orthorhombic In2 Mg1 O6 Sn1 (space group No. 73), temperature: 300, bands: hse06, carriers: electrons, doping: 19
functional: AMSET (r2SCAN's bands fitted to HSE06's, with spin-orbit coupling)
μe (AMSET, 300 K): 273 cm²/(V s)
μe (AMSET, 300 K, second-best axis): 274 cm²/(V s)
polar optical phonon (POP) fraction of intrinsic electron scattering at 300 K: 98 %
1/τ_POP (electrons, pure crystal, 300 K): 23.4 per ps
electron drift mobility μ computed using AMSET at a carrier density of 10¹⁹ cm⁻³ and 300 K: 160 cm²/(V s)
σ (AMSET, ne = 10¹⁹ cm⁻³, T = 300 K): 256 S/cm

LaCoGe3 (space group I4mm)
functional: r2SCAN
elastic stiffness C11: 189 GPa
elastic stiffness C12: 61.3 GPa
elastic stiffness C13: 62.0 GPa
elastic stiffness C33: 180 GPa
elastic stiffness C44: 54.4 GPa
elastic stiffness C66: 64.8 GPa